First-principles data

PET-MAD corrected by r²SCAN, by thermodynamic integration run on rocksalt ZrN (Fm-3m) finished: melting point = 3799 K, latent heat of melting from a potential corrected by density functional theory = 126.0 kJ/mol, volume change on fusion from a machine-learning potential with DFT corrections = 26.3 %; vs measured: melting point 2982 °C (fcc)